{"compound": "CsNaB2Br8", "space_group": "P-3", "method": "r2SCAN+rVV10", "mean Bader basin volume (Cs) [Å³]": 37.0, "mean Bader basin volume (Na) [Å³]": 10.0, "mean Bader basin volume (B) [Å³]": 4.5, "mean Bader basin volume (Br) [Å³]": 36.2}
{"compound": "MgTiO(BO3)", "space_group": "Pmc21", "method": "r2SCAN+U", "mean Bader basin volume (Mg) [Å³]": 4.7, "mean Bader basin volume (Ti) [Å³]": 8.3, "mean Bader basin volume (B) [Å³]": 1.5, "mean Bader basin volume (O) [Å³]": 13.7}
{"compound": "rhombohedral AuCs₈Br₃", "space_group": "R-3m, rhombohedral", "method": "r2SCAN+rVV10", "mean Bader basin volume (Cs) [Å³]": 66.9, "mean Bader basin volume (Au) [Å³]": 57.1, "mean Bader basin volume (Br) [Å³]": 51.3}
{"compound": "La2Pd2O5", "space_group": "P42/m", "method": "r2SCAN meta-GGA", "mean Bader basin volume (La) [Å³]": 17.5, "mean Bader basin volume (Pd) [Å³]": 16.1, "mean Bader basin volume (O) [Å³]": 11.9}
{"compound": "tetragonal Ba₄Se₃Br", "space_group": "I4/mmm, tetragonal", "method": "r2SCAN+rVV10", "mean Bader basin volume (Ba) [Å³]": 29.1, "mean Bader basin volume (Se) [Å³]": 43.2, "mean Bader basin volume (Br) [Å³]": 38.5}
{"compound": "C28H22CuN8O6", "space_group": "P-1", "method": "r2SCAN+rVV10", "mean Bader basin volume (Cu) [Å³]": 13.6, "mean Bader basin volume (C) [Å³]": 9.5, "mean Bader basin volume (O) [Å³]": 16.6, "mean Bader basin volume (N) [Å³]": 14.1, "mean Bader basin volume (H) [Å³]": 4.6}
{"compound": "tetragonal GaPt₅Sb", "space_group": "P4/mmm, tetragonal", "method": "r2SCAN meta-GGA", "mean Bader basin volume (Pt) [Å³]": 18.1, "mean Bader basin volume (Ga) [Å³]": 10.3, "mean Bader basin volume (Sb) [Å³]": 16.8}
{"compound": "orthorhombic Pd₂NiSb₂", "space_group": "Ibam, orthorhombic", "method": "r2SCAN meta-GGA", "mean Bader basin volume (Ni) [Å³]": 12.3, "mean Bader basin volume (Pd) [Å³]": 17.9, "mean Bader basin volume (Sb) [Å³]": 20.6}
{"compound": "Y8Bi3SbTe4", "space_group": "R-3m", "method": "r2SCAN+rVV10", "mean Bader basin volume (Y) [Å³]": 17.3, "mean Bader basin volume (Bi) [Å³]": 43.3, "mean Bader basin volume (Sb) [Å³]": 42.3, "mean Bader basin volume (Te) [Å³]": 41.8}
{"compound": "LiNbO3-type SnMgO₃", "method": "r2SCAN meta-GGA", "mean Bader basin volume (Mg) [Å³]": 4.7, "mean Bader basin volume (Sn) [Å³]": 10.1, "mean Bader basin volume (O) [Å³]": 13.6}
{"compound": "tetragonal ordered Zr₀.₈Ti₀.₂Ru", "space_group": "P4/mmm, tetragonal", "method": "r2SCAN meta-GGA", "mean Bader basin volume (Zr) [Å³]": 12.9, "mean Bader basin volume (Ti) [Å³]": 9.8, "mean Bader basin volume (Ru) [Å³]": 21.2}
{"compound": "monoclinic Bi₄Ag₂Ba₃", "space_group": "C2/m, monoclinic", "method": "r2SCAN+rVV10", "mean Bader basin volume (Ba) [Å³]": 29.8, "mean Bader basin volume (Ag) [Å³]": 24.4, "mean Bader basin volume (Bi) [Å³]": 41.5}
{"compound": "Ba3Au4Ga2", "space_group": "C2/m", "method": "r2SCAN meta-GGA", "mean Bader basin volume (Ba) [Å³]": 27.4, "mean Bader basin volume (Au) [Å³]": 31.7, "mean Bader basin volume (Ga) [Å³]": 23.1}
{"compound": "monoclinic SnRb₃Br₇", "space_group": "Cm, monoclinic", "method": "r2SCAN+rVV10", "mean Bader basin volume (Rb) [Å³]": 29.7, "mean Bader basin volume (Sn) [Å³]": 14.7, "mean Bader basin volume (Br) [Å³]": 39.9}
{"compound": "Sc2NiAuC", "space_group": "P4/mmm", "method": "r2SCAN meta-GGA", "mean Bader basin volume (Sc) [Å³]": 10.4, "mean Bader basin volume (Ni) [Å³]": 14.4, "mean Bader basin volume (Au) [Å³]": 28.6, "mean Bader basin volume (C) [Å³]": 12.8}
{"compound": "orthorhombic NiHf₂Si₃", "space_group": "Fmmm, orthorhombic", "method": "r2SCAN meta-GGA", "mean Bader basin volume (Hf) [Å³]": 13.7, "mean Bader basin volume (Ni) [Å³]": 15.7, "mean Bader basin volume (Si) [Å³]": 16.4}